Simulation summary

ZnMg8N6 [P6_3/mcm, #193] by AMSET without the carriers' screening of phonons (r2SCAN's bands fitted to HSE06's, with spin-orbit coupling) → mobility of electrons at 600 K by AMSET 72 cm²/(V s), peak power factor with electrons at 600 K by AMSET 2.7 μW/(cm K²), Seebeck coefficient with 10¹⁹ electrons per cm³ at 600 K by AMSET -173 μV/K, peak figure of merit with electrons at 600 K for an assumed lattice 0.14, mobility of electrons at 600 K by AMSET along the second-best axis 70 cm²/(V s), rate at which polar phonons scatter electrons in the pure crystal at 600 K 111.5 per ps